First-principles data

* Hf4PtS8Se2 [Cm], freestanding sheet, 1L: PBE+D3(BJ) average nearest-neighbor distance ⟨dNN⟩ 2.516 Å, thickness between the outermost atoms 3.333 Å, cell length a 3.636 Å, unit-cell parameter b 30.58 Å
* HgSe2Zn [P3m1], lattice fixed to that of CdHgSe2: r2SCAN average nearest-neighbor distance ⟨dNN⟩ 2.603 Å, average Zn-site bond length (4 nearest neighbors) 2.607 Å
* Si3Sn [P-4m2], ε_biax = +1.5% in the (001) plane, all other strains zero: r2SCAN average nearest-neighbor distance ⟨dNN⟩ 2.464 Å, shortest Si–neighbor distance in the first coordination shell 2.424 Å, first-shell Si bond distance (max.) 2.584 Å
* tetragonal BaO2, ε_biax = +2.4% in the (001) plane, all other strains zero: PBEsol average nearest-neighbor distance ⟨dNN⟩ 1.865 Å, first-shell Ba bond distance (max.) 2.831 Å
* FePdB2 [I-4m2], on the lattice of FeNiB2: PBE average nearest-neighbor distance ⟨dNN⟩ 1.921 Å, average Pd-site bond length (7 nearest neighbors) 2.243 Å
* MgO2Zn [P4/mmm], +3% shear, axes [001] and [100]: PBEsol average nearest-neighbor distance ⟨dNN⟩ 2.119 Å, shortest Mg–neighbor distance in the first coordination shell 2.119 Å, first-shell Mg bond distance (max.) 2.123 Å
* anduoite (As2Ru), ε_biax = -2.25% in the (100) plane, all other strains zero: PBEsol average nearest-neighbor distance ⟨dNN⟩ 2.391 Å, shortest Ru–neighbor distance in the first coordination shell 2.391 Å, first-shell Ru bond distance (max.) 2.443 Å
* fcc Ir [Fm-3m], +3.6% shear strain between [001] and [110]: PBEsol average nearest-neighbor distance ⟨dNN⟩ 2.674 Å, shortest Ir–neighbor distance in the first coordination shell 2.674 Å, first-shell Ir bond distance (max.) 2.743 Å
* LuYO3 [P3m1], on the lattice of LaYO3: PBEsol average nearest-neighbor distance ⟨dNN⟩ 2.318 Å, average Lu-site bond length (7 nearest neighbors) 2.435 Å
* AlSi2SnY2(010) [C2/m], slab thickness = 8.3 Å: PBEsol average nearest-neighbor distance ⟨dNN⟩ 2.723 Å, z_max − z_min of the slab's atomic positions 6.613 Å, shortest interatomic contact 2.535 Å
* AlGa3Sb4 [P-43m]: PBEsol average nearest-neighbor distance ⟨dNN⟩ 2.651 Å, cell length a 6.127 Å, average Sb-site bond length (4 nearest neighbors) 2.653 Å
* STeZn2 [P-4m2], ε_biax = +3% in the (001) plane, all other strains zero: PBEsol average nearest-neighbor distance ⟨dNN⟩ 2.479 Å, shortest Zn–neighbor distance in the first coordination shell 2.429 Å, first-shell Zn bond distance (max.) 2.630 Å
* AgAl5Ta2 [P4/mmm], lattice fixed to that of Ta2CuAl5: r2SCAN average nearest-neighbor distance ⟨dNN⟩ 2.690 Å, average Ag-site bond length (12 nearest neighbors) 2.796 Å
* Al2InN4Sc [P4mm], lattice fixed to that of ScGaAl2N4: PBEsol average nearest-neighbor distance ⟨dNN⟩ 1.976 Å, average In-site bond length (6 nearest neighbors) 2.163 Å
* NbSSe, sheet, +4.5% uniaxial strain in its plane, at right angles to a shortest lattice vector: PBEsol average nearest-neighbor distance ⟨dNN⟩ 2.502 Å, thickness between the outermost atoms 3.186 Å, shortest S–neighbor distance in the first coordination shell 2.455 Å, first-shell S bond distance (max.) 2.484 Å, in-plane lateral strain -1.302 %
* cubic CTi, -1.5% [111] uniaxial strain, lateral dimensions fixed: PBEsol average nearest-neighbor distance ⟨dNN⟩ 2.136 Å, shortest C–neighbor distance in the first coordination shell 2.136 Å, first-shell C bond distance (max.) 2.136 Å
* L12 Al3Sc, lattice fixed to that of ScGa3: PBEsol average nearest-neighbor distance ⟨dNN⟩ 2.864 Å, average Al-site bond length (12 nearest neighbors) 2.864 Å
* HgZnS2 [R3m], on the lattice of CdZnS2: PBEsol average nearest-neighbor distance ⟨dNN⟩ 2.366 Å, average Hg-site bond length (4 nearest neighbors) 2.505 Å
* zinc-blende CdTe [F-43m], +2.4% uniaxial strain along [110], other dimensions held: PBEsol average nearest-neighbor distance ⟨dNN⟩ 2.828 Å, shortest Cd–neighbor distance in the first coordination shell 2.828 Å, first-shell Cd bond distance (max.) 2.840 Å
* wurtzite InN, ε_biax = -2.4% in the (0001) plane, all other strains zero: PBEsol average nearest-neighbor distance ⟨dNN⟩ 2.123 Å, shortest In–neighbor distance in the first coordination shell 2.123 Å, first-shell In bond distance (max.) 2.134 Å
* HfSe10Ti4 [P-3m1], +1.5% [1-100] uniaxial strain, lateral dimensions fixed: PBE+D3(BJ) average nearest-neighbor distance ⟨dNN⟩ 2.570 Å, shortest Se–neighbor distance in the first coordination shell 2.553 Å, first-shell Se bond distance (max.) 2.643 Å
* GaIn2S3, freestanding sheet: PBE average nearest-neighbor distance ⟨dNN⟩ 2.418 Å, thickness between the outermost atoms 5.010 Å, cell length a 6.612 Å, mean In–neighbor distance (4 nearest neighbors) 2.602 Å, mean Ga–neighbor distance (4 nearest neighbors) 2.429 Å
* S2Se4Ta3, freestanding sheet: PBEsol average nearest-neighbor distance ⟨dNN⟩ 2.510 Å, thickness between the outermost atoms 3.346 Å, cell length a 5.897 Å, unit-cell parameter b 10.21 Å, average Ta-site bond length (6 nearest neighbors) 2.544 Å
* NbC [P-6m2], on the lattice of NbN: PBEsol average nearest-neighbor distance ⟨dNN⟩ 2.215 Å, average C-site bond length (6 nearest neighbors) 2.215 Å